Calculated properties

According to r²SCAN, hexagonal Mg$_{14}$ZnBi (P$\bar{6}$m2) has a PDOS(E$_{F}$) of zinc 3d orbitals per eV per atom of Zn of 0.005, a PDOS(E$_{F}$) of bismuth 6s orbitals per eV per atom of Bi of 0.011 and a PDOS(E$_{F}$) of bismuth 6p orbitals per eV per atom of Bi of 0.38.
According to r²SCAN, monoclinic Cu$_{3}$Se$_{2}$F$_{2}$ (P2$_{1}$/c) has a PDOS(E$_{F}$) of copper 3d orbitals per eV per atom of Cu of 0.12, a PDOS(E$_{F}$) of selenium 4p orbitals per eV per atom of Se of 0.23 and a PDOS(E$_{F}$) of fluorine 2p orbitals per eV per atom of F of 0.030.
At the r²SCAN level, orthorhombic BaCaAu$_{3}$ (Cmcm) shows a PDOS(E$_{F}$) of barium 5d orbitals per eV per atom of Ba of 0.54, a PDOS(E$_{F}$) of calcium 3d orbitals per eV per atom of Ca of 0.36 and a PDOS(E$_{F}$) of gold 5d orbitals per eV per atom of Au of 0.039.
At the r2SCAN+rVV10 level, orthorhombic TbNpPo$_{4}$ (Imm2) shows a PDOS(E$_{F}$) of terbium 5d orbitals per eV per atom of Tb of 0.15, a PDOS(E$_{F}$) of neptunium 6d orbitals per eV per atom of Np of 0.19, a PDOS(E$_{F}$) of neptunium 5f orbitals per eV per atom of Np of 0.49 and a PDOS(E$_{F}$) of polonium 6p orbitals per eV per atom of Po of 0.33.
At the r²SCAN level, UHg2 (P6/mmm) shows a PDOS(E$_{F}$) of uranium 6d orbitals per eV per atom of U of 0.37, a PDOS(E$_{F}$) of uranium 5f orbitals per eV per atom of U of 0.64 and a PDOS(E$_{F}$) of mercury 5d orbitals per eV per atom of Hg of 0.014.
At the r²SCAN level, orthorhombic Er$_{5}$Co$_{2}$Te$_{2}$ (Cmcm) shows a PDOS(E$_{F}$) of erbium 5d orbitals per eV per atom of Er of 0.57, a PDOS(E$_{F}$) of cobalt 3d orbitals per eV per atom of Co of 0.40, a PDOS(E$_{F}$) of tellurium 5s orbitals per eV per atom of Te of 0.008 and a PDOS(E$_{F}$) of tellurium 5p orbitals per eV per atom of Te of 0.059.
At the r²SCAN level, monoclinic LiMn$_{3}$S$_{6}$ (C2/m) shows a PDOS(E$_{F}$) of manganese 3d orbitals per eV per atom of Mn of 0.042 and a PDOS(E$_{F}$) of sulfur 3p orbitals per eV per atom of S of 0.036.
According to r²SCAN, tetragonal Pt$_{2}$CuIn (P4/mmm) has a PDOS(E$_{F}$) of platinum 5d orbitals per eV per atom of Pt of 0.22, a PDOS(E$_{F}$) of copper 3d orbitals per eV per atom of Cu of 0.12, a PDOS(E$_{F}$) of indium 5s orbitals per eV per atom of In of 0.087 and a PDOS(E$_{F}$) of indium 5p orbitals per eV per atom of In of 0.21.